crystal, space group, system, functional, remark, result
Mn5CoNi, "R3m, No. 160", -, LDA, -, density of states within about 0.2 eV of the Fermi energy 1.455 states/eV per atom
PdSb2S4, "P21/c, No. 14", electrons in the conduction band, HSE06 with spin–orbit coupling, -, peak thermoelectric power factor per relaxation time at 300 K 26 ×10¹⁰ W/(m K² s); peak thermoelectric power factor per relaxation time at 600 K 52 ×10¹⁰ W/(m K² s); peak thermoelectric power factor per relaxation time at 900 K 66 ×10¹⁰ W/(m K² s)
NaMnCm3Ti3O12, "P1, No. 1", -, r²SCAN+U, -, M_tot 0.00 μB per formula unit
YPdGa(001) surface, "Pnma, No. 62", "Ga-terminated, with Pd beneath", r²SCAN, -, average surface stress (f_xx + f_yy)/2 (positive in tension) 0.7 N/m
Ag2Au3S3, C2, -, r²SCAN+rVV10, -, interband part of Im ε(ω) at a photon energy of 3 eV 7.0; interband part of Im ε(ω) at a photon energy of 5 eV 7.4
scheelite-type EuVO4, -, -, r²SCAN, -, energy above the hull (EAH) 12 meV per atom; cohesive energy E_c 6.01 eV per atom; D_calc 5.99 g/cm^3
Mg4NbRh5, P4/mmm, -, PET-OMAD-S (machine-learned potential), -, G_H 47.18 GPa; Young's modulus E in the Hill approximation 125.8 GPa; C11 148.1 GPa; C12 119.3 GPa; C13 104.1 GPa; C33 185.2 GPa
LiBaSb, "P63/mmc, No. 194", -, r²SCAN+rVV10, -, calculated direct gap E_g^dir 1.22 eV; calculated SOC-corrected band gap 0.85 eV
VSiO(PO4)2, "P4/ncc, No. 130", -, r²SCAN+U, -, 2p orbital population per O atom (occupied states) 4.9; occupied O 2p band centre relative to the VBM -4.65 eV
AcBeBrF4, "C2/m, No. 12", -, r²SCAN, -, energy above the hull (EAH) 63 meV per atom; cohesive energy E_c 5.39 eV per atom; D_calc 5.08 g/cm^3; formation enthalpy with spin-orbit coupling -3.645 eV per atom
iron diarsenide (101) (Pnnm)/gallium oxide (100) (C2/m) interface, -, -, r²SCAN+rVV10, -, interface separation energy 0.634 J m-2; shortest interatomic distance across the interface 2.54 Å; interfacial dipole 0.442 eV
KZnB3O6, P-1, at 300 K, r²SCAN, -, median speed of heat-carrying phonons 3.0 km/s; median τ_ph (heat carriers) 6.4 ps
Be2TeSe, "I-42d, No. 122", "F-on-Te substitution, under the most favorable growth conditions for the defect", r²SCAN with HSE06 band edges, -, ΔE_f(q = +1) with the Fermi energy at the VBM 0.87 eV; ΔE_f(q = -1) with the Fermi energy at the VBM 5.25 eV; ΔE_f(q = -2) with the Fermi energy at the VBM 8.69 eV; ΔE_f(q = -3) with the Fermi energy at the VBM 11.62 eV
Ti2W2C3, C2/m, -, r²SCAN, "metallic, and in good metals electrons carry most of the heat", ratio of bulk modulus to shear modulus 1.58; speed of longitudinal sound waves 6.77 km/s; S-wave velocity V_S 3.97 km/s; average elastic wave velocity v_m 4.40 km/s; Debye temperature (Θ_D) 584 K; minimum lattice thermal conductivity 1.6 W/mK
Ba2Ga2SiO7, "P21, No. 4", hole carriers, r²SCAN with spin–orbit coupling, "The holes are so heavy that they may hop rather than move in bands, which the calculation assumes", thermopower at 600 K for a doping level of 1e+18 cm⁻³ 771 μV K⁻¹; thermopower at 600 K for a doping level of 1e+19 cm⁻³ 572 μV K⁻¹; thermopower at 600 K for a doping level of 1e+20 cm⁻³ 373 μV K⁻¹; thermopower at 600 K for a doping level of 1e+21 cm⁻³ 167 μV K⁻¹
amorphous Sb44Te56, -, -, r²SCAN+rVV10, a learned potential made the glass, electronic contribution to the dielectric constant 22.5; zero-frequency dielectric constant 53.7
YbOCl, "R-3m, No. 166", for T = 600 K, r²SCAN+rVV10, -, lattice heat conductivity 6.0 W/mK; lattice thermal conductivity κ_l in the absence of isotopic disorder 6.1 W/mK; lattice thermal conductivity κ_L for 100 nm grains 4.4 W/mK; lattice contribution to the thermal diffusivity 2.8 mm²/s; C_V 2.18 MJ/(m³ K); heat-capacity-weighted mean anharmonic linewidth relative to frequency (%) 2.4
Ti3O3N2, "Cm, No. 8", "N vacancy defect, 2a position, fractional coordinates 0.82, 0, 0.06, equilibrated with the crystal's decomposition phases", r²SCAN with HSE06 band edges, further charges may be stable, defect formation energy with E_F halfway between the VBM and CBM -0.12 eV
NbMnFe4, "F-43m, No. 216", -, r²SCAN with spin–orbit coupling, -, spin part of the magnetisation 1.77 T
Be2SnGeP4, "I-4, No. 82", -, "HSE06 with spin-orbit coupling where it matters, averaged at 300 K, over all directions", -, average effective mass of holes with the HSE06 hybrid functional 0.40 m0
La3Cu3Bi4, "I-43d, No. 220", "Sn-on-Bi substitution, under the most favorable growth conditions for the defect", r²SCAN+rVV10 with HSE06 band edges, -, defect formation energy with E_F halfway between the VBM and CBM 0.45 eV
Ba2CuIn3, Cm, -, r²SCAN, -, second-order elastic constant C11 50.3 GPa; second-order elastic constant C12 25.4 GPa; second-order elastic constant C13 19.3 GPa; second-order elastic constant C22 65.1 GPa; second-order elastic constant C23 23.8 GPa; second-order elastic constant C33 63.2 GPa
RhSbS3, "P21/m, No. 11", "2D sheet, thickness of 3 layers", r²SCAN+D3(BJ)+SOC, -, cleaving energy 0.36 J m-2
TiRuRhIn, "F-43m, No. 216", -, HSE06, -, calculated SOC-corrected band gap 0.00 eV